Simulation summary

We ran derived from AMSET without the carriers' screening of phonons (r2SCAN's bands fitted to HSE06's, with spin-orbit coupling), and from the phonons' Boltzmann equation (r2SCAN+U) on the barium nickel oxide BaNiO2 (Cmcm) (temperature: 300) and found that its peak figure of merit with holes at 600 K for the lattice scaled from 300 K is 0.060.